Calculated properties

## half-Heusler TiRhSb
DFT-r2SCAN results
remark: without LO-TO splitting
ω_max(Γ): 230 1/cm

## hexagonal ScAlCO (P6_3mc, No. 186), V_C
r2SCAN with HSE06 band edges results
remark: further charges may be stable
ZPL energy for hole capture by the +1 charge state: 1.60 eV
Franck–Condon shift for hole capture at charge +1: 0.39 eV
mean phonon energy ħω for hole capture at q = +1: 70 meV
lower bound on the Huang–Rhys factor S for hole capture in charge state +1: 5.6
classical barrier for nonradiative hole capture in charge state +1: 0.93 eV
peak emission energy E_em for hole capture at charge +1 (if radiative): 1.21 eV